First-principles data

Sr2YSnO6 (P21/c) was studied in DFT-r2SCAN, where its Vzz(Sr) equals -4.04 ×10²¹ V/m², its EFG asymmetry parameter η at the Sr site equals 0.12, its unsigned quadrupole coupling constant (QCC) of Sr equals 29.8 MHz, its Sr NQR frequency ν_NQR (highest line) equals 4.96 MHz, its Vzz(Y) equals 2.24 ×10²¹ V/m² and its EFG asymmetry parameter η at the Y site equals 0.83.

TiV2S6 (C2/m) was studied in r2SCAN+rVV10, where its Vzz(Ti) equals -2.83 ×10²¹ V/m², its EFG asymmetry parameter η at the Ti site equals 0.76, its unsigned quadrupole coupling constant (QCC) of Ti equals 16.9 MHz, its Ti NQR frequency ν_NQR (highest line) equals 3.39 MHz, its Vzz(V) equals -4.15 ×10²¹ V/m² and its EFG asymmetry parameter η at the V site equals 0.31.

Within r2SCAN+rVV10, Tl2GeTe3 (Pnma) is found to have a Vzz(Ge) of 3.49 ×10²¹ V/m², an EFG asymmetry parameter η at the Ge site of 0.45, an unsigned quadrupole coupling constant (QCC) of Ge of 16.5 MHz and a Ge NQR frequency ν_NQR (highest line) of 2.71 MHz.

Ba3Te2Se (Immm) was studied in r2SCAN+rVV10, where its Vzz(Te) equals 1.28 ×10²¹ V/m², its EFG asymmetry parameter η at the Te site equals 0.20, its Vzz(Se) equals 1.92 ×10²¹ V/m² and its EFG asymmetry parameter η at the Se site equals 0.86.

Within r2SCAN+rVV10, Sr2CuZn (R3m) is found to have a Vzz(Cu) of 3.85 ×10²¹ V/m², an EFG asymmetry parameter η at the Cu site of 0.00, an unsigned quadrupole coupling constant (QCC) of Cu of 20.5 MHz, a Cu NQR frequency ν_NQR (highest line) of 10.2 MHz, a Vzz(Zn) of 5.25 ×10²¹ V/m² and an EFG asymmetry parameter η at the Zn site of 0.00.

Within DFT-r2SCAN, La6Ag5Ga (Immm) is found to have a Vzz(Ga) of -0.72 ×10²¹ V/m², an EFG asymmetry parameter η at the Ga site of 0.97, an unsigned quadrupole coupling constant (QCC) of Ga of 2.98 MHz and a Ga NQR frequency ν_NQR (highest line) of 1.71 MHz.

Within DFT-r2SCAN, Li4RhH4 (I4/m) is found to have a Vzz(Li) of -0.19 ×10²¹ V/m², an EFG asymmetry parameter η at the Li site of 0.96, an unsigned quadrupole coupling constant (QCC) of Li of 0.179 MHz, a Li NQR frequency ν_NQR (highest line) of 0.102 MHz, a Vzz(Rh) of 1.42 ×10²¹ V/m² and an EFG asymmetry parameter η at the Rh site of 0.00.

SrHfO3 (Pnma) was studied in DFT-r2SCAN, where its Vzz(Sr) equals -4.41 ×10²¹ V/m², its EFG asymmetry parameter η at the Sr site equals 0.49, its unsigned quadrupole coupling constant (QCC) of Sr equals 32.5 MHz, its Sr NQR frequency ν_NQR (highest line) equals 5.31 MHz, its Vzz(Hf) equals 2.52 ×10²¹ V/m² and its EFG asymmetry parameter η at the Hf site equals 0.43.

Within DFT-r2SCAN, CaYCuSe3 (Cmcm) is found to have a Vzz(Ca) of -1.46 ×10²¹ V/m², an EFG asymmetry parameter η at the Ca site of 0.61, an unsigned quadrupole coupling constant (QCC) of Ca of 1.44 MHz, a Ca NQR frequency ν_NQR (highest line) of 0.296 MHz, a Vzz(Y) of 1.83 ×10²¹ V/m² and an EFG asymmetry parameter η at the Y site of 0.18.

Within DFT-r2SCAN, RbSb(SO4)F2 (Pna21) is found to have a Vzz(Rb) of 2.30 ×10²¹ V/m², an EFG asymmetry parameter η at the Rb site of 0.33, an unsigned quadrupole coupling constant (QCC) of Rb of 7.41 MHz, a Rb NQR frequency ν_NQR (highest line) of 3.77 MHz, a Vzz(Sb) of -37.2 ×10²¹ V/m² and an EFG asymmetry parameter η at the Sb site of 0.21.

NpTaO4 (P2/c) was studied in r2SCAN+U, where its Vzz(Ta) equals -24.4 ×10²¹ V/m², its EFG asymmetry parameter η at the Ta site equals 0.29, its unsigned quadrupole coupling constant (QCC) of Ta equals 1874 MHz and its Ta NQR frequency ν_NQR (highest line) equals 398 MHz.

Within DFT-r2SCAN, SrPd2Au4 (I4/mmm) is found to have a Vzz(Sr) of 1.36 ×10²¹ V/m², an EFG asymmetry parameter η at the Sr site of 0.00, an unsigned quadrupole coupling constant (QCC) of Sr of 10.0 MHz, a Sr NQR frequency ν_NQR (highest line) of 1.67 MHz, a Vzz(Pd) of -3.38 ×10²¹ V/m² and an EFG asymmetry parameter η at the Pd site of 0.00.

MgRh5Al4 (P4/mmm) was studied in DFT-r2SCAN, where its Vzz(Mg) equals 0.19 ×10²¹ V/m², its EFG asymmetry parameter η at the Mg site equals 0.00, its unsigned quadrupole coupling constant (QCC) of Mg equals 0.909 MHz and its Mg NQR frequency ν_NQR (highest line) equals 0.273 MHz.

Within DFT-r2SCAN, Y4RuIr2 (R-3m) is found to have a Vzz(Ru) of 0.59 ×10²¹ V/m², an EFG asymmetry parameter η at the Ru site of 0.00, an unsigned quadrupole coupling constant (QCC) of Ru of 6.57 MHz and a Ru NQR frequency ν_NQR (highest line) of 1.97 MHz.

Within r2SCAN+rVV10, Rb3K2AgI6 (C2/m) is found to have a Vzz(K) of 0.64 ×10²¹ V/m², an EFG asymmetry parameter η at the K site of 0.08, an unsigned quadrupole coupling constant (QCC) of K of 0.933 MHz, a K NQR frequency ν_NQR (highest line) of 0.467 MHz, a Vzz(Ag) of 0.61 ×10²¹ V/m² and an EFG asymmetry parameter η at the Ag site of 0.40.

Zr4CuSb7 (P4bm) was studied in DFT-r2SCAN, where its Vzz(Cu) equals 1.18 ×10²¹ V/m², its EFG asymmetry parameter η at the Cu site equals 0.29, its unsigned quadrupole coupling constant (QCC) of Cu equals 6.25 MHz and its Cu NQR frequency ν_NQR (highest line) equals 3.17 MHz.

ordered Ga0.5Al0.5N (P3m1) was studied in DFT-r2SCAN, where its Vzz(Ga) equals 1.04 ×10²¹ V/m², its EFG asymmetry parameter η at the Ga site equals 0.00, its unsigned quadrupole coupling constant (QCC) of Ga equals 4.29 MHz, its Ga NQR frequency ν_NQR (highest line) equals 2.15 MHz, its Vzz(Al) equals 0.29 ×10²¹ V/m² and its EFG asymmetry parameter η at the Al site equals 0.00.

Within DFT-r2SCAN, Ta3Mo2Ir (P4/mmm) is found to have a Vzz(Mo) of 3.86 ×10²¹ V/m², an EFG asymmetry parameter η at the Mo site of 0.00, an unsigned quadrupole coupling constant (QCC) of Mo of 2.05 MHz and a Mo NQR frequency ν_NQR (highest line) of 0.615 MHz.

chlorothiazide form I (C7H6O4N3S2Cl) was studied in r2SCAN+rVV10, where its Vzz(Cl) equals 36.6 ×10²¹ V/m², its EFG asymmetry parameter η at the Cl site equals 0.17, its unsigned quadrupole coupling constant (QCC) of Cl equals 72.3 MHz and its Cl NQR frequency ν_NQR (highest line) equals 36.3 MHz.

Sr2PtSbN (P4/mmm) was studied in r2SCAN+rVV10, where its Vzz(Sr) equals 3.44 ×10²¹ V/m², its EFG asymmetry parameter η at the Sr site equals 0.44, its unsigned quadrupole coupling constant (QCC) of Sr equals 25.4 MHz, its Sr NQR frequency ν_NQR (highest line) equals 4.17 MHz, its Vzz(Sb) equals 33.0 ×10²¹ V/m² and its EFG asymmetry parameter η at the Sb site equals 0.00.

Ba2MnPd3Sb4 (P-4m2) was studied in r2SCAN+rVV10, where its Vzz(Ba) equals 2.79 ×10²¹ V/m², its EFG asymmetry parameter η at the Ba site equals 0.57, its unsigned quadrupole coupling constant (QCC) of Ba equals 15.9 MHz, its Ba NQR frequency ν_NQR (highest line) equals 8.36 MHz, its Vzz(Mn) equals 0.69 ×10²¹ V/m² and its EFG asymmetry parameter η at the Mn site equals 0.00.

CsNiUSe3 (Cmcm) was studied in r2SCAN+rVV10, where its Vzz(Cs) equals 7.00 ×10²¹ V/m², its EFG asymmetry parameter η at the Cs site equals 0.68, its unsigned quadrupole coupling constant (QCC) of Cs equals 0.581 MHz, its Cs NQR frequency ν_NQR (highest line) equals 0.118 MHz, its Vzz(Ni) equals -6.05 ×10²¹ V/m² and its EFG asymmetry parameter η at the Ni site equals 0.70.

Within DFT-r2SCAN, Sr3Au4Ga2 (C2/m) is found to have a Vzz(Ga) of 6.75 ×10²¹ V/m², an EFG asymmetry parameter η at the Ga site of 0.29, an unsigned quadrupole coupling constant (QCC) of Ga of 27.9 MHz and a Ga NQR frequency ν_NQR (highest line) of 14.1 MHz.

Within DFT-r2SCAN, Fe2RhPd2 (C2/m) is found to have a Vzz(Fe) of -2.38 ×10²¹ V/m², an EFG asymmetry parameter η at the Fe site of 0.66, a Vzz(Rh) of -3.59 ×10²¹ V/m², an EFG asymmetry parameter η at the Rh site of 0.46, a Vzz(Pd) of -1.73 ×10²¹ V/m² and an EFG asymmetry parameter η at the Pd site of 0.51.

Ti12InSn3 (Pmmm) was studied in DFT-r2SCAN, where its Vzz(In) equals -0.09 ×10²¹ V/m², its EFG asymmetry parameter η at the In site equals 0.25, its unsigned quadrupole coupling constant (QCC) of In equals 1.66 MHz and its In NQR frequency ν_NQR (highest line) equals 0.275 MHz.

YMg4Zn2 (Cmmm) was studied in DFT-r2SCAN, where its Vzz(Y) equals -4.72 ×10²¹ V/m², its EFG asymmetry parameter η at the Y site equals 0.88, its Vzz(Zn) equals 4.85 ×10²¹ V/m², its EFG asymmetry parameter η at the Zn site equals 0.18, its unsigned quadrupole coupling constant (QCC) of Zn equals 14.3 MHz and its Zn NQR frequency ν_NQR (highest line) equals 4.27 MHz.

YTaCo4B4 (P4/mmm) was studied in DFT-r2SCAN, where its Vzz(Co) equals 0.96 ×10²¹ V/m², its EFG asymmetry parameter η at the Co site equals 0.90, its unsigned quadrupole coupling constant (QCC) of Co equals 9.75 MHz and its Co NQR frequency ν_NQR (highest line) equals 1.91 MHz.

Within r2SCAN+U, Ba3Ho2Cu2PtO10 (C2/m) is found to have a Vzz(Cu) of -8.84 ×10²¹ V/m², an EFG asymmetry parameter η at the Cu site of 0.21, an unsigned quadrupole coupling constant (QCC) of Cu of 47.0 MHz and a Cu NQR frequency ν_NQR (highest line) of 23.7 MHz.

Ba2MgV2Si4O14 (P1) was studied in r2SCAN+U, where its Vzz(Mg) equals -3.85 ×10²¹ V/m², its EFG asymmetry parameter η at the Mg site equals 0.89, its unsigned quadrupole coupling constant (QCC) of Mg equals 18.5 MHz and its Mg NQR frequency ν_NQR (highest line) equals 4.99 MHz.

Ag8Zn4Ga (C2/m) was studied in DFT-r2SCAN, where its Vzz(Ga) equals -1.53 ×10²¹ V/m², its EFG asymmetry parameter η at the Ga site equals 0.04, its unsigned quadrupole coupling constant (QCC) of Ga equals 6.33 MHz and its Ga NQR frequency ν_NQR (highest line) equals 3.17 MHz.

Within DFT-r2SCAN, La3Pd2Au3 (Cmcm) is found to have a Vzz(Pd) of -10.7 ×10²¹ V/m², an EFG asymmetry parameter η at the Pd site of 0.97, an unsigned quadrupole coupling constant (QCC) of Pd of 171 MHz and a Pd NQR frequency ν_NQR (highest line) of 45.5 MHz.

Within r2SCAN+rVV10, C14H18CuN4O14 (P-1) is found to have a Vzz(Cu) of -16.3 ×10²¹ V/m², an EFG asymmetry parameter η at the Cu site of 0.35, an unsigned quadrupole coupling constant (QCC) of Cu of 86.6 MHz and a Cu NQR frequency ν_NQR (highest line) of 44.2 MHz.